Calculated properties

| formula | space group | system | theory | remark | result | experiment |
|---|---|---|---|---|---|---|
| TiV7O12 | P1 | - | r2SCAN+U and HSE06 | - | high-frequency relative permittivity 8.64; vibrational part of the static dielectric constant 17.7; refractive index (RI) 2.94; birefringence 0.821; reflectance in the transparent region below the gap 0.242; clamped-ion polarisability 35.0 Å³ per formula unit | - |
| Ir₄NiFe₅ | P4/mmm | - | r²SCAN | - | V/N 13.0 A^3/atom | - |
| antifluorite Na2Se | Fm-3m | interstitial H | r2SCAN+rVV10 with HSE06 band edges | - | unpaired-spin count for q = +1 0.00; unpaired-spin count for q = 0 1; unpaired-spin count for q = -1 0.00 | - |
| PbO | Cmcm | - | r2SCAN+rVV10 | - | CBM effective mass 0.42 m_0 | - |
| ordered Ga₀.₈₇₅Al₀.₁₂₅As | F4̄3m | holes | r2SCAN with spin–orbit coupling | - | maximum S²σ/τ at 300 K for abs(S) ≥ 100 μV/K 6.5 ×10¹⁰ W/(m K² s); maximum S²σ/τ at 600 K for abs(S) ≥ 100 μV/K 30 ×10¹⁰ W/(m K² s) | - |
| CuS | F4̄3m | - | r²SCAN | - | heat of formation -0.28 eV atom⁻¹ | CuS (P63/mmc): formation enthalpy -53.14 kJ/mol (298 K) |
| GaIn₂BSb₄ | Pmm2 | - | HSE06 | doubtful: it includes the strain energy of another functional's geometry | heat of formation 0.06 eV atom⁻¹ | - |
| Cs2GaNpBr6 | C2/m | - | r2SCAN+rVV10 | - | hole mass along the b-axis 1.8 m_0; hole mass 9° off the c-axis 1.8 m_0; effective hole mass along a direction tilted 9° from the normal to the b–c plane 7.0 m_0 | - |